Within r2SCAN, Ti4AuGeC2 in P-6m2 is found to have a ħω_p (intraband, unscreened) of 3.11 eV, a lowest of the three principal unscreened plasma energies of 2.70 eV, an energy of the lowest plasmon mode of 15.65 eV, an absorptance averaged over the solar spectrum in the opaque limit of 44 %, a visible light transmittance of a 10 nm film of 24 % and a spectral width of the hyperbolic regime of 0.00 eV.
hcp Ag in P63/mmc was studied in r2SCAN, where its ε2^inter(3 eV) equals 0.51 and its ε2^inter(5 eV) equals 3.8.
P-type carriers in AuLa2OP2 in C2/m was studied in HSE06 with spin–orbit coupling, where its peak relaxation-time-normalized power factor at 300 K equals 5.6 ×10¹⁰ W/(m K² s), its peak relaxation-time-normalized power factor at 600 K equals 14 ×10¹⁰ W/(m K² s) and its peak relaxation-time-normalized power factor at 900 K equals 19 ×10¹⁰ W/(m K² s).
La4Ag2N in I4/mmm was studied in r2SCAN, where its ħω_p equals 2.94 eV, its square root of the mean-square Fermi velocity equals 3.11 ×10⁵ m/s, its bulk resistivity × electron mean free path equals 20.5 ×10⁻¹⁶ Ω m², its lowest plasma frequency ωp equals 1.95 eV, its highest plasma frequency ωp in any direction equals 3.33 eV and its ρλ product along the best axis equals 16.7 ×10⁻¹⁶ Ω m².
Within HSE06, C10H8Br2F2N2Pt in P-1 (at 0.5 GPa) is found to have a computed band gap of 3.38 eV.
Within r2SCAN, MoV9 in C2/m is found to have a ħω_p of 4.52 eV, a square root of the mean-square Fermi velocity of 2.93 ×10⁵ m/s, a lowest plasma frequency ωp of 4.26 eV and a highest plasma frequency ωp in any direction of 4.71 eV.
Within r²SCAN+rVV10, Rb2AgPuCl6 in I4/m is found to have a Pu local moment of 4.69 μB.
Within r2SCAN, Co5Ti4W in P4/mmm is found to have a computed electronic band gap Eg with SOC included of 0.00 eV.